{"compound": "Sn3Pb5O12", "space_group": "P1", "method": "mBEEF", "remark": "doubtful: it includes the strain energy of another functional's geometry", "energy of formation [eV per atom]": -1.33}
{"compound": "Sr3Pt3Al", "space_group": "Cmcm", "method": "r2SCAN", "interband ε2 (0.5 eV)": 83, "interband ε2 (0.75 eV)": 45, "interband ε2 (1 eV)": 23, "interband ε2 (1.25 eV)": 18, "interband ε2 (1.5 eV)": 14, "interband ε2 (2 eV)": 8.9}
{"compound": "LaMgCo", "space_group": "Cmcm", "method": "r²SCAN+SOC", "orbital moments (spins along [1 −0.02 0], Co) [μB]": 0.061, "orbital moments (spins along c, Co) [μB]": 0.061}
{"compound": "Cu2SiSeS2", "space_group": "Imm2", "system": "Mg on Cu's site", "method": "r²SCAN with HSE06 band edges", "transition level above valence band (+1/0) [eV]": 1.22, "transition level below conduction band (+1/0) [eV]": 0.04}
{"compound": "Hg4SSe2Te", "space_group": "P4/mmm", "method": "r2SCAN", "volume [Å³ per atom]": 24.5}
{"compound": "KPbCoCl5", "space_group": "C2/c", "method": "r²SCAN+U+rVV10 shifted to the HSE06 gap", "refractive index at 589 nm (perpendicular to the bc plane)": 1.80, "refractive index at 589 nm (along c)": 1.82, "refractive index at 589 nm (along b)": 1.83}
{"compound": "BaNiO3-type BaZrSe3", "method": "r²SCAN+SOC", "remark": "The undoped crystal's own electrons and holes change the coefficient by 10 μV/K or more up to 10¹⁹ per cm³ at 300 K, up to 10²⁰ at 600 K and up to 10²⁰ at 900 K, and the second set's often at heavier doping and lower temperature too. Those values hang on the gap, and on giving electrons and holes the same relaxation time. r2SCAN can close a real gap. HSE06 gives these bands a gap of 0.02 eV", "undoped conductivity over relaxation time (a, 300 K) [×10¹⁸ per Ω m s]": 1.5, "undoped conductivity over relaxation time (a, 600 K) [×10¹⁸ per Ω m s]": 4.2, "undoped conductivity over relaxation time (a, 900 K) [×10¹⁸ per Ω m s]": 7.8, "undoped conductivity over relaxation time (c, 300 K) [×10¹⁸ per Ω m s]": 0.78, "undoped conductivity over relaxation time (c, 600 K) [×10¹⁸ per Ω m s]": 4.5, "undoped conductivity over relaxation time (c, 900 K) [×10¹⁸ per Ω m s]": 11}
{"compound": "Mn2Mo3O8", "space_group": "P63mc", "method": "r²SCAN+U", "field gradient Vzz (Mo) [×10²¹ V/m²]": -7.56, "field gradient's asymmetry (Mo)": 0.37, "quadrupole coupling size (Mo) [MHz]": 4.02, "highest NQR line (Mo) [MHz]": 1.18}
{"compound": "U3Ni3Sn4", "space_group": "I-43d", "system": "(110) surface", "method": "r2SCAN", "surface energy [J/m²]": 1.29}
{"compound": "BaIn2Te4", "space_group": "I422", "method": "DD-PBE0", "theoretical band gap [eV]": 1.68}
{"compound": "Ni(NO3)2·4H2O", "space_group": "P-1", "method": "r²SCAN+U+rVV10", "energy above hull [meV/atom]": 0.0, "density [g/cm³]": 2.36}
{"compound": "Sr4MnTiO8", "space_group": "Cmmm", "system": "calculated at 300 K", "method": "r²SCAN+U", "lattice thermal conductivity (a) [W/(m K)]": 8.1, "lattice thermal conductivity (b) [W/(m K)]": 6.3, "lattice thermal conductivity (c) [W/(m K)]": 8.1}
{"compound": "MnCoNi14", "space_group": "Amm2", "method": "r2SCAN", "theoretical band gap [eV]": 0.00}
{"compound": "BaAgBi", "space_group": "P63/mmc", "system": "(11-20) surface, 9.8 Å film", "method": "PBEsol", "surface ionization energy [eV]": 3.54}
{"compound": "VSe2H", "system": "2D form, 2L, parallel, top-layer Se over bottom-layer V", "method": "TASK", "electron affinity [eV]": 4.14}
{"compound": "nitronium nitrate (N2O5)", "method": "r²SCAN+rVV10", "energy above hull [meV/atom]": 32, "cohesive energy [eV/atom]": 3.58, "density [g/cm³]": 2.27, "experimental value": "density = 2 g/cm³ (hexagonal, 291 K)"}
{"compound": "CaGa2Al2", "space_group": "I4/mmm", "method": "r2SCAN", "rms displacement at 298 K (Ca, c) [Å]": 0.110, "rms displacement at 298 K (Ca, perpendicular to c) [Å]": 0.104, "rms displacement at 298 K (Ga, c) [Å]": 0.082, "rms displacement at 298 K (Ga, perpendicular to c) [Å]": 0.100, "rms displacement at 298 K (Al, c) [Å]": 0.093, "rms displacement at 298 K (Al, perpendicular to c) [Å]": 0.098}
{"compound": "Sc2Zn2Sn", "space_group": "P4/mbm", "method": "r2SCAN", "shear modulus [GPa]": 55.4, "Young's modulus [GPa]": 136, "Poisson ratio": 0.23, "density [g/cm³]": 5.79, "hydrostatic bulk modulus [GPa]": 83.1, "universal anisotropy index": 0.13}
{"compound": "La2PdP2", "space_group": "P63/mmc", "method": "r2SCAN", "mean Bader basin volume (La) [Å³]": 21.8, "mean Bader basin volume (Pd) [Å³]": 20.1, "mean Bader basin volume (P) [Å³]": 27.8}
{"compound": "ZrSn2Se3S3", "space_group": "R3", "method": "r²SCAN+D3(BJ)", "volume [Å³ per atom]": 24.9}
{"compound": "SrAu2SnSe4", "space_group": "I222", "system": "Se-site vacancy (V(Se)), at the allowed chemical potentials that minimize its formation energy", "method": "r²SCAN+rVV10 with HSE06 band edges", "remark": "further charges may be stable", "formation energy with Fermi level at valence band top (charge 0) [eV]": 1.12}
{"compound": "Ba2BN2F", "space_group": "Pnma", "system": "hole carriers", "method": "HSE06+SOC", "highest power factor over relaxation time (300 K) [×10¹⁰ W/(m K² s)]": 9.0, "highest power factor over relaxation time (600 K) [×10¹⁰ W/(m K² s)]": 20}
{"compound": "Sr3Al3NbSi2O14", "space_group": "P321", "system": "hole carriers", "method": "r²SCAN+SOC", "highest power factor over relaxation time (300 K) [×10¹⁰ W/(m K² s)]": 15, "highest power factor over relaxation time (600 K) [×10¹⁰ W/(m K² s)]": 14, "highest power factor over relaxation time (900 K) [×10¹⁰ W/(m K² s)]": 14}
{"compound": "1T-HfTe2", "space_group": "P-3m1", "method": "r²SCAN+SOC", "remark": "The undoped crystal's own electrons and holes change the coefficient by 10 μV/K or more up to 10²⁰ per cm³ at 300 K, up to 10²⁰ at 600 K and up to 10²¹ at 900 K, and the second set's often at heavier doping and lower temperature too. Those values, of which some even have their sign reversed, hang on the overlap, and on giving electrons and holes the same relaxation time. r2SCAN can close a real gap. HSE06 gives these bands no gap", "undoped Seebeck coefficient with scattering by density of states (300 K) [μV/K]": 16, "undoped Seebeck coefficient with scattering by density of states (600 K) [μV/K]": 34, "undoped Seebeck coefficient with scattering by density of states (900 K) [μV/K]": 37}
{"compound": "Y3NiRh2", "space_group": "P-3m1", "method": "r2SCAN", "nearest neighbours (Y–Ni) [Å]": 2.93, "nearest neighbours (Y–Rh) [Å]": 2.93}
{"compound": "Cs6OS2", "space_group": "P21/c", "method": "r²SCAN+rVV10", "field gradient Vzz (O) [×10²¹ V/m²]": -0.28, "field gradient's asymmetry (O)": 0.50, "quadrupole coupling size (O) [MHz]": 0.175, "highest NQR line (O) [MHz]": 0.050, "field gradient Vzz (S) [×10²¹ V/m²]": 1.24, "field gradient's asymmetry (S)": 0.64}
{"compound": "Ag2ZnCl4", "space_group": "I-4", "method": "evGW0@r²SCAN", "theoretical widest gap near the Fermi level [eV]": 4.540, "theoretical gap between filled and empty levels [eV]": 4.540}
{"compound": "FeZnAl2", "space_group": "P4/mmm", "method": "r2SCAN", "interband ε2 (0.5 eV)": 62, "interband ε2 (0.75 eV)": 38, "interband ε2 (1 eV)": 36, "interband ε2 (1.25 eV)": 36, "interband ε2 (1.5 eV)": 29, "interband ε2 (2 eV)": 25}
{"compound": "Fe0.5Ni0.5CO3", "space_group": "R-3c", "system": "configurationally random alloy", "method": "HSE06", "theoretical band gap [eV]": 3.39}
{"compound": "YCoRhSi2", "space_group": "I-4m2", "method": "r2SCAN", "elastic constant (C11) [GPa]": 271, "elastic constant (C12) [GPa]": 122, "elastic constant (C13) [GPa]": 99.3, "elastic constant (C33) [GPa]": 260, "elastic constant (C44) [GPa]": 109, "elastic constant (C66) [GPa]": 128}
{"compound": "SrIr4Ga2Ge4", "space_group": "I-42m", "method": "r2SCAN", "field gradient Vzz (Sr) [×10²¹ V/m²]": 7.56, "field gradient's asymmetry (Sr)": 0.00, "quadrupole coupling size (Sr) [MHz]": 55.7, "highest NQR line (Sr) [MHz]": 9.29, "field gradient Vzz (Ga) [×10²¹ V/m²]": -11.8, "field gradient's asymmetry (Ga)": 0.69}
{"compound": "K2Co3(P2O7)2·2H2O", "space_group": "P21/c", "method": "HSE06", "theoretical least direct gap [eV]": 4.78}